Simulation summary

monoclinic Sr3Ge3H2 (space group C2/m, monoclinic) by r2SCAN+rVV10 → ratio of the largest to the intermediate principal plasma frequency 6.9